- Ga<sub>5</sub>W<sub>2</sub> in P4/mbm: r²SCAN+rVV10, from the Fermi surface ⟨ħω_p⟩ 3.32 eV
- Ni8Bi8SI2 in Pmmn: r²SCAN+rVV10, from the Fermi surface ⟨ħω_p⟩ 2.04 eV
- Mn<sub>5</sub>C<sub>2</sub> in C2/c: r²SCAN, from the Fermi surface ⟨ħω_p⟩ 2.05 eV
- YCCl in C2/m: r²SCAN+rVV10, from the Fermi surface ⟨ħω_p⟩ 3.92 eV
- titanium(II) oxide (TiO) in Pm-3m: r²SCAN, from the Fermi surface ⟨ħω_p⟩ 3.78 eV
- InNb6Te8 in P-3: r²SCAN+rVV10, from the Fermi surface ⟨ħω_p⟩ 2.01 eV
- AlB2-type yttrium disilicide: r²SCAN, from the Fermi surface ⟨ħω_p⟩ 7.08 eV
- MoZrSi in Pnma: r²SCAN, from the Fermi surface ⟨ħω_p⟩ 2.96 eV
- Pa2CoSb4 in P-4m2: r²SCAN+rVV10, from the Fermi surface ⟨ħω_p⟩ 3.52 eV
- TlMnSe2 in I-4m2: r²SCAN, from the Fermi surface ⟨ħω_p⟩ 2.76 eV
- Nb<sub>5</sub>B<sub>8</sub>Cl<sub>2</sub> in P-3m1: r²SCAN+rVV10, from the Fermi surface ⟨ħω_p⟩ 5.15 eV
- Pd<sub>3</sub>Ni<sub>3</sub>Ti<sub>2</sub> in P6<sub>3</sub>/mmc: r²SCAN, from the Fermi surface ⟨ħω_p⟩ 1.93 eV
- TiRe2 in P-3m1: r²SCAN, from the Fermi surface ⟨ħω_p⟩ 6.61 eV
- lutetium monotelluride (LuTe) in P-6m2: r²SCAN+rVV10, from the Fermi surface ⟨ħω_p⟩ 2.96 eV
- Sn<sub>3</sub>Sr<sub>5</sub> in I4/mcm: r²SCAN+rVV10, from the Fermi surface ⟨ħω_p⟩ 0.66 eV
- Zn<sub>5</sub>La<sub>2</sub>NaBr<sub>2</sub> in R-3m: r²SCAN, from the Fermi surface ⟨ħω_p⟩ 2.36 eV